Computed values

According to r²SCAN+rVV10, tetragonal LaOCl (001) grown on cuprite Cu2O (110) has a d_min (film–substrate) of 2.20 Å.
At the r²SCAN+rVV10 level, MAX-phase Ti2GaN (0001) grown on HfO2 (010) (Pbca) shows a d_min (film–substrate) of 1.99 Å.
According to r²SCAN+rVV10, trigonal AlPO4 (10-10) grown on cubic C (110), lattice match 2 has a d_min (film–substrate) of 1.46 Å.
According to r²SCAN+rVV10, Immm V3B4(001) on Fd-3m ZnCr2O4(100) has a d_min (film–substrate) of 1.73 Å.
According to r²SCAN+rVV10, monoclinic CuAl (001) grown on trigonal CaMg2As2 (0001) has a d_min (film–substrate) of 2.43 Å and a potential step due to the interface dipole of 1.33 eV.
At the r²SCAN+rVV10 level, tetragonal Mn2Au (001) grown on chalcopyrite AgGaTe2 (101) shows a d_min (film–substrate) of 2.69 Å and a potential step due to the interface dipole of -0.78 eV.
According to r²SCAN+rVV10, cubic TaIr3 (100) grown on tetragonal BaSrTi2O6 (110) [perovskite (100)] has a d_min (film–substrate) of 2.05 Å and a potential step due to the interface dipole of 0.72 eV.
At the r²SCAN+rVV10 level, fcc Pt (111) grown on cubic Si (111) shows a d_min (film–substrate) of 2.30 Å and a potential step due to the interface dipole of 0.857 eV.